Calculated properties

CV2 [P-3m1], +1.2% uniaxial strain along [0001]
functional: PBEsol+DMFT
highest long-lived on-site d-electron moment in the paramagnetic (PM) phase: 0.084 μB
largest unscreened (instantaneous) d-shell local moment: 1.773 μB
quasi-particle mass in units of the bare band mass: 1.213